Computed values

r²SCAN+rVV10 run on monoclinic Tl2GeSe2S (No. 12) finished: main component V_zz of the EFG tensor at Ge = 5.23 ×10²¹ V/m², Ge quadrupolar asymmetry parameter η_Q = 0.91, Ge quadrupolar coupling constant C_Q (absolute value) = 24.8 MHz, position of the highest-frequency peak in the germanium NQR spectrum = 3.84 MHz, main component V_zz of the EFG tensor at S = -14.3 ×10²¹ V/m², S quadrupolar asymmetry parameter η_Q = 0.58